First-principles data

r²SCAN predicts that Cu₄Ni₃ (I4/mmm, #139) has a modulus of elasticity in shear of 73 GPa and an E-modulus of 194 GPa.

r2SCAN+D4 gives 1T-Se₂Ti a modulus of elasticity in shear of 23 GPa and an E-modulus of 56 GPa.

r²SCAN predicts that Al₆Ir₅Pd (Cmmm, #65) has a modulus of elasticity in shear of 59.5 GPa, an E-modulus of 165 GPa, a Poisson ratio of 0.38, a theoretical density of 12.6 g/cm^3, a bulk modulus B of 235 GPa and a universal anisotropy index A^U of 17.

r²SCAN predicts that NaSi (C2/c, #15) has a modulus of elasticity in shear of 11 GPa and an E-modulus of 28 GPa.

r²SCAN gives Al₂NiY (Cmcm, #63) a modulus of elasticity in shear of 65 GPa and an E-modulus of 158 GPa.

r2SCAN+U+rVV10 predicts that orthorhombic CuGeO3 (Pmma) has a modulus of elasticity in shear of 35 GPa and an E-modulus of 89 GPa.

r²SCAN gives Au₄Y₃ (R-3, #148) a modulus of elasticity in shear of 31.6 GPa, an E-modulus of 85.4 GPa, a Poisson ratio of 0.35, a theoretical density of 11.2 g/cm^3, a bulk modulus B of 96.1 GPa and a universal anisotropy index A^U of 0.04.

r²SCAN predicts that In₅Rh₆Ta (P4/mmm, #123) has a modulus of elasticity in shear of 61 GPa and an E-modulus of 165 GPa.

r²SCAN gives Nb₃O₂₄Sc₁₁ (P1, #1) a modulus of elasticity in shear of 81.3 GPa, an E-modulus of 212 GPa, a Poisson ratio of 0.31, a theoretical density of 4.45 g/cm^3, a bulk modulus B of 182 GPa and a universal anisotropy index A^U of 0.65.

r2SCAN+U predicts that AsCuO₄Pb (P-1, #2) has a modulus of elasticity in shear of 18 GPa and an E-modulus of 44 GPa.

r²SCAN predicts that CoRh₂Sc₆ (Fmmm, #69) has a modulus of elasticity in shear of 39.0 GPa, an E-modulus of 99.2 GPa, a Poisson ratio of 0.27, a theoretical density of 5.05 g/cm^3, a bulk modulus B of 67.1 GPa and a universal anisotropy index A^U of 1.1.

r²SCAN gives Ir₂Sn₂Sr (P4/nmm, #129) a modulus of elasticity in shear of 35.2 GPa, an E-modulus of 95.9 GPa, a Poisson ratio of 0.36, a theoretical density of 10.6 g/cm^3, a bulk modulus B of 116 GPa and a universal anisotropy index A^U of 0.08.

r²SCAN predicts that Al₁₂FeV (Amm2, #38) has a modulus of elasticity in shear of 66.2 GPa, an E-modulus of 164 GPa, a Poisson ratio of 0.24, a theoretical density of 3.31 g/cm^3, a bulk modulus B of 105 GPa and a universal anisotropy index A^U of 0.23.

r2SCAN+rVV10 gives Al₂MgSeTe₃ (P1, #1) a modulus of elasticity in shear of 17.9 GPa, an E-modulus of 45.5 GPa, a Poisson ratio of 0.27, a theoretical density of 4.21 g/cm^3, a bulk modulus B of 33.2 GPa and a universal anisotropy index A^U of 1.3.

r²SCAN gives Mo₄Nb (C2/m, #12) a modulus of elasticity in shear of 112 GPa, an E-modulus of 292 GPa, a Poisson ratio of 0.31, a theoretical density of 9.87 g/cm^3, a bulk modulus B of 253 GPa and a universal anisotropy index A^U of 0.36.

r2SCAN+rVV10 gives BaCa₂MgTe₄ (Cmcm, #63) a modulus of elasticity in shear of 14.9 GPa, an E-modulus of 39.2 GPa, a Poisson ratio of 0.32, a theoretical density of 4.56 g/cm^3, a bulk modulus B of 35.5 GPa and a universal anisotropy index A^U of 3.2.

r²SCAN predicts that Ca₄O₁₉Ru₆ (I23, #197) has a modulus of elasticity in shear of 37.4 GPa, an E-modulus of 100 GPa, a Poisson ratio of 0.34, a theoretical density of 4.76 g/cm^3, a bulk modulus B of 106 GPa and a universal anisotropy index A^U of 2.2.

r²SCAN predicts that HfInRhRu (F-43m, #216) has a modulus of elasticity in shear of 103 GPa, an E-modulus of 265 GPa, a Poisson ratio of 0.28, a theoretical density of 12.5 g/cm^3, a bulk modulus B of 199 GPa and a universal anisotropy index A^U of 0.03.

r²SCAN gives Co₂MnNi₈ (C2/m, #12) a modulus of elasticity in shear of 101 GPa, an E-modulus of 260 GPa, a Poisson ratio of 0.29, a theoretical density of 8.97 g/cm^3, a bulk modulus B of 206 GPa and a universal anisotropy index A^U of 1.2.

r²SCAN predicts that CGa₃N₃Si (Pm, #6) has a modulus of elasticity in shear of 133 GPa, an E-modulus of 328 GPa, a Poisson ratio of 0.23, a theoretical density of 5.48 g/cm^3, a bulk modulus B of 205 GPa and a universal anisotropy index A^U of 0.16.

r2SCAN+rVV10 gives Bi₂CdSe₄ (R-3m, #166) a modulus of elasticity in shear of 20.3 GPa and an E-modulus of 51.8 GPa.

r2SCAN+U predicts that O₄TiV₂ (P-3m1, #164) has a modulus of elasticity in shear of 44 GPa and an E-modulus of 115 GPa.

r²SCAN gives NbV2C (Cmcm) a modulus of elasticity in shear of 153 GPa and an E-modulus of 383 GPa.

r²SCAN gives Ba₂CaMg₁₆ (R3m, #160) a modulus of elasticity in shear of 19.5 GPa, an E-modulus of 48.4 GPa, a Poisson ratio of 0.24, a theoretical density of 2.24 g/cm^3, a bulk modulus B of 30.9 GPa and a universal anisotropy index A^U of 0.12.

r2SCAN+rVV10 gives C₈H₁₂N₂O₂ (P2₁/c, #14) a modulus of elasticity in shear of 6.4 GPa, an E-modulus of 16.6 GPa, a Poisson ratio of 0.31, a theoretical density of 1.45 g/cm^3, a bulk modulus B of 13.4 GPa and a universal anisotropy index A^U of 3.9.

r²SCAN gives HfCoNiSi2 (I-4m2) a modulus of elasticity in shear of 102 GPa, an E-modulus of 259 GPa, a Poisson ratio of 0.27, a theoretical density of 8.78 g/cm^3, a bulk modulus B of 187 GPa and a universal anisotropy index A^U of 0.12.

r2SCAN+U predicts that O₈SnTaTi₂ (Cmmm, #65) has a modulus of elasticity in shear of 110 GPa, an E-modulus of 284 GPa, a Poisson ratio of 0.29, a theoretical density of 6.41 g/cm^3, a bulk modulus B of 226 GPa and a universal anisotropy index A^U of 1.2.

r²SCAN gives NiPtV₆ (Pm-3, #200) a modulus of elasticity in shear of 107 GPa, an E-modulus of 273 GPa, a Poisson ratio of 0.28, a theoretical density of 8.82 g/cm^3, a bulk modulus B of 205 GPa and a universal anisotropy index A^U of 0.32.

r²SCAN gives Cd₄SSe₃ (Pmn2₁, #31) a modulus of elasticity in shear of 15 GPa and an E-modulus of 42 GPa.

r2SCAN+U gives AgCoCrF₆ (P-31c, #163) a modulus of elasticity in shear of 17.6 GPa, an E-modulus of 47.8 GPa, a Poisson ratio of 0.36, a theoretical density of 4.46 g/cm^3, a bulk modulus B of 50.2 GPa and a universal anisotropy index A^U of 1.0.

r²SCAN gives GePd₆Sn₂ (P-62m, #189) a modulus of elasticity in shear of 42.5 GPa, an E-modulus of 117 GPa, a Poisson ratio of 0.37, a theoretical density of 10.7 g/cm^3, a bulk modulus B of 147 GPa and a universal anisotropy index A^U of 1.3.

r²SCAN gives CaCo2AsN (Cmcm) a modulus of elasticity in shear of 66.8 GPa, an E-modulus of 167 GPa, a Poisson ratio of 0.25, a theoretical density of 6.02 g/cm^3, a bulk modulus B of 112 GPa and a universal anisotropy index A^U of 0.12.